Within LAK, half-Heusler HfRhAs is found to have a cell volume (12 atoms) of 227.0 Å³.

Mg3Ir2PdIn3 [#189] was studied in DFT (r2SCAN), where its cell volume equals 161.6 Å³ and its number of formula units Z equals 1.

Within DFT-PBE, rutile molybdenum(IV) oxide is found to have a cell volume (Z = 2) of 69.80 Å³.

Within DFT (r2SCAN), NaScCr2O8 [I-4m2] is found to have a cell volume of 289.4 Å³, a number of formula units Z of 2 and a volume per atom of 12.06 Å³.